Calculated properties

zirconium gold nitride (Zr₃AuN) in Cmcm, elements: metals | DFT-r2SCAN | lowest antisite pair formation energy: 3.95 eV
strontium lanthanum oxide (Sr₂₉La₂O₃₂) in Cmmm, elements: metals | DFT-r2SCAN | lowest antisite pair formation energy: 0.10 eV